Calculated properties

HSE06 gives the P-Ge pair (PSi–GeSi) in beta-silicon nitride (remark: Ge_Si–P_Si(-5) has rearranged away from the named sites; some electrons of Ge_Si–P_Si(-5) may be the host's own; Ge_Si–P_Si(-5) may not be converged; shallow levels aren't counted) a lowest stable charge of -5 e.
HSE06 predicts that the F-vacancy pair (Fᵢ–V_{Si}) in 4H-silicon carbide (remark: v_Si–F_i can rearrange into a lower defect; shallow levels aren't counted) has a lowest stable charge of -3 e.
HSE06 predicts that the H-vacancy pair (Hᵢ–V_{Te}) in sphalerite zinc telluride (remark: the host may rearrange around v_Te–H_i(-1); v_Te–H_i can rearrange into a lower defect; shallow levels aren't counted) has a lowest stable charge of -1 e.
HSE06 predicts that a zinc–sulfur divacancy (VZn–VS) in sphalerite (zinc sulfide) (remark: shallow levels aren't counted) has a lowest stable charge of -2 e.